Calculated properties

1. tetragonal Sr2PtN2 in #139: r2SCAN+rVV10 largest atomic moment 0.51 μB, magnetisation 0.00 T, lead of parallel spins over the best other order -85 meV per magnetic atom
2. half-Heusler NbRhSn: DFT-r2SCAN rms displacement along one axis at 0 K (Nb) 0.033 Å, rms displacement along one axis at 0 K (Rh) 0.032 Å, rms displacement along one axis at 0 K (Sn) 0.033 Å
3. orthorhombic VMnCoPt in #47: DFT-r2SCAN shear modulus 94.0 GPa, Young's modulus 236 GPa, Poisson ratio 0.26, density 11.2 g/cm³, hydrostatic bulk modulus 161 GPa, universal anisotropy index 1.0
4. tetragonal Ni2MoO5 in #141: r2SCAN+U volume 12.7 Å³ per atom
5. Heusler Co2MnGa, (111) biaxial strain, ε = -1%: N12 volume 11.1 Å³ per atom
6. rhombohedral Hf2GeN4 in #148: DFT-r2SCAN density 8.03 g/cm³, energy above competing phases 133 meV/atom, cohesive energy 6.28 eV/atom
7. tetragonal Cu2MnSnTe4 in #121: r2SCAN+rVV10 sizes of spin moments (with spin-orbit coupling, Mn) 4.31 μB
8. tetragonal LaPdGa3Ge in #107: DFT-r2SCAN reflectance (450 nm) 58 %, reflectance (550 nm) 57 %, reflectance (633 nm) 53 %, reflectance (650 nm) 53 %
9. orthorhombic Ba2SnGe2 in #65: DFT-r2SCAN field gradient Vzz (Ge) -8.44 ×10²¹ V/m², field gradient's asymmetry (Ge) 0.24, quadrupole coupling size (Ge) 40.0 MHz, highest NQR line (Ge) 6.64 MHz
10. orthorhombic Li2PdO2 in #71, 300 K: DFT-r2SCAN lattice thermal conductivity (a) 37 W/(m K), lattice thermal conductivity (b) 13 W/(m K), lattice thermal conductivity (c) 17 W/(m K)
11. monoclinic Cs3InO3 in #12: r2SCAN+rVV10 formation energy -1.59 eV per atom
12. orthorhombic MgHgZnSe3 in #25: DFT-PBEsol formation energy -0.68 eV per atom